With DFT (r2SCAN), we obtain for B on Ge's site next to a vacancy of Ge in zinc-blende SiGe (F-43m) (an ordered alloy) (remark: B_Ge–v_Ge(-1) can rearrange into a lower defect) a relative energy of the most stable configuration found at 5.55 Å separation (q = -1, closest pair set to zero) of 0.09 eV.
With DFT (r2SCAN), we obtain for a Be-for-Ga substitution adjacent to a Te-for-Sb substitution in zinc-blende GaSb a relative energy of the most stable configuration found at 5.09 Å separation (q = 0, closest pair set to zero) of 0.15 eV.
With DFT (r2SCAN), we obtain for F on O's site next to Nb on Ti's site in rutile TiO2 (P42/mnm) (remark: sensitive to the host's soft mode) a relative energy of the most stable configuration found at 3.49 Å separation (q = +2, closest pair set to zero) of -0.11 eV, a relative energy of the most stable configuration found at 3.56 Å separation (q = +2, closest pair set to zero) of -0.09 eV, a relative energy of the most stable configuration found at 4.08 Å separation (q = +2, closest pair set to zero) of -0.16 eV, a relative energy of the most stable configuration found at 4.52 Å separation (q = +2, closest pair set to zero) of -0.14 eV and a relative energy of the most stable configuration found at 4.57 Å separation (q = +2, closest pair set to zero) of -0.13 eV.
With DFT (r2SCAN), we obtain for a N-for-O substitution adjacent to a Zr-for-Sc substitution in cubic Sc2O3 (Ia-3) a relative energy of the most stable configuration found at 3.68 Å separation (q = 0, closest pair set to zero) of 0.37 eV, a relative energy of the most stable configuration found at 3.9 Å separation (q = 0, closest pair set to zero) of 0.38 eV, a relative energy of the most stable configuration found at 4.16 Å separation (q = 0, closest pair set to zero) of 0.39 eV, a relative energy of the most stable configuration found at 4.17 Å separation (q = 0, closest pair set to zero) of 0.40 eV, a relative energy of the most stable configuration found at 4.18 Å separation (q = 0, closest pair set to zero) of 0.39 eV and a relative energy of the most stable configuration found at 4.2 Å separation (q = 0, closest pair set to zero) of 0.39 eV.
Calculations on Sc on Ga's site next to Sn on Ga's site in wurtzite GaN (P63mc) with DFT (r2SCAN) yield a relative energy of the most stable configuration found at 4.5 Å separation (q = +1, closest pair set to zero) of -0.01 eV.
With DFT (r2SCAN), we obtain for a N-for-Se substitution adjacent to a N-for-Se substitution in zinc-blende ZnSe a relative energy of the most stable configuration found at 5.67 Å separation (q = -2, closest pair set to zero) of -0.23 eV.
Calculations on a Ti-for-Hf substitution adjacent to an Y-for-Hf substitution in m-HfO2 with DFT (r2SCAN) yield a relative energy of the most stable configuration found at 4.54 Å separation (q = -1, closest pair set to zero) of 0.15 eV.
Calculations on a C-for-O substitution adjacent to a Ge-for-Zr substitution in monoclinic ZrO2 (P2_1/c) with DFT (r2SCAN) yield a relative energy of the most stable configuration found at 4.63 Å separation (q = -2, closest pair set to zero) of 1.19 eV and a relative energy of the most stable configuration found at 4.94 Å separation (q = -2, closest pair set to zero) of 1.32 eV.
With DFT (r2SCAN), we obtain for Ta on Mo's site next to a vacancy of S in 2H-MoS2 (P63/mmc) a relative energy of the most stable configuration found at 3.98 Å separation (q = -1, closest pair set to zero) of -0.01 eV, a relative energy of the most stable configuration found at 4.61 Å separation (q = -1, closest pair set to zero) of 0.03 eV and a relative energy of the most stable configuration found at 5.08 Å separation (q = -1, closest pair set to zero) of 0.03 eV.
With DFT (r2SCAN), we obtain for a C-for-O substitution adjacent to an O vacancy in bixbyite In2O3 (Ia-3) a relative energy of the most stable configuration found at 4.13 Å separation (q = 0, closest pair set to zero) of 1.15 eV, a relative energy of the most stable configuration found at 4.33 Å separation (q = 0, closest pair set to zero) of 1.14 eV, a relative energy of the most stable configuration found at 4.37 Å separation (q = 0, closest pair set to zero) of 1.40 eV, a relative energy of the most stable configuration found at 4.5 Å separation (q = 0, closest pair set to zero) of 1.26 eV, a relative energy of the most stable configuration found at 4.54 Å separation (q = 0, closest pair set to zero) of 1.49 eV and a relative energy of the most stable configuration found at 4.64 Å separation (q = 0, closest pair set to zero) of 1.52 eV.
With DFT (r2SCAN), we obtain for a Li-for-Zn substitution adjacent to a Sn-for-Zn substitution in wurtzite ZnO a relative energy of the most stable configuration found at 4.56 Å separation (q = +1, closest pair set to zero) of 0.31 eV.
With DFT (r2SCAN), we obtain for a N-for-O substitution adjacent to a N-for-O substitution in cubic Y2O3 a relative energy of the most stable configuration found at 3.93 Å separation (q = -2, closest pair set to zero) of -0.02 eV, a relative energy of the most stable configuration found at 4.24 Å separation (q = -2, closest pair set to zero) of 0.01 eV, a relative energy of the most stable configuration found at 4.55 Å separation (q = -2, closest pair set to zero) of 0.00 eV, a relative energy of the most stable configuration found at 4.57 Å separation (q = -2, closest pair set to zero) of 0.03 eV, a relative energy of the most stable configuration found at 4.67 Å separation (q = -2, closest pair set to zero) of -0.09 eV and a relative energy of the most stable configuration found at 4.87 Å separation (q = -2, closest pair set to zero) of -0.11 eV.
Calculations on B on Si's site next to Sc on Si's site in 4H-SiC (P63mc) with DFT (r2SCAN) yield a relative energy of the most stable configuration found at 4.36 Å separation (q = -2, closest pair set to zero) of -0.07 eV.